DFT results

Crystal; Space group; Functional; max. principal RI (λ = 1310 nm)
KLaSe2; R-3m; r2SCAN with the gap of HSE06, with independent particles; 2.29